Calculated properties

Within r2SCAN meta-GGA, ScRuRhSb (F-43m) is found to have a formation energy from the elements of -0.70 eV/atom.

Within HSE06 hybrid DFT, PtSeS (#216) is found to have a calculated electronic band gap of 1.64 eV.

Cs6Fe4O9 (#1) was studied in r2SCAN+rVV10, where its formation energy from the elements equals -1.74 eV/atom.

TlInPo2 (I4/mcm) was studied in r2SCAN+rVV10, where its net spin moment equals 0.00 μ_B/atom.

Sr2Rh2Ir3B4 (#22) was studied in r2SCAN meta-GGA, where its volume per atom equals 14.4 A^3/atom.

Within r2SCAN meta-GGA, ThGeMoO7 (#160) is found to have a net spin moment of 0.00 μ_B/atom.

Li3AuS2 (P42/mcm) (gap: HSE06, wavelength: 1550, thickness: 500) was studied in r2SCAN with independent particles and HSE06's gap, where its IPA optical dielectric constant equals 5.06.

Within GGA-PBE, Zn2SSe (#156) (-0.8% biaxial strain in the (0001) plane) is found to have a volume per atom of 21.5 A^3/atom.

Zr4RhPd (I422) was studied in r2SCAN meta-GGA, where its formation energy from the elements equals -0.53 eV/atom.

Within r2SCAN meta-GGA, Cs2U2O7 (C2/m) is found to have a bulk modulus of 54 GPa, a shear modulus of 21 GPa and an E of 56 GPa.

BaAl6Ge2 (#123) was studied in r2SCAN meta-GGA, where its formation energy from the elements equals -0.17 eV/atom.

Within r2SCAN+rVV10, Tl2SnTe5 (#140) is found to have a net spin moment of 0.00 μ_B/atom.